When BiRh2Te2 [P63/mmc] is calculated with r2SCAN, the unit-cell volume is 235.6 Å³, the number of formula units Z is 2 and the volume per atom is 23.56 Å³. We ran SevenNet-l3i5 (machine-learned potential) on AsInO₃ [Pnma, no. 62] and found that its unit-cell volume (Z = 4) is 258.5 Å³.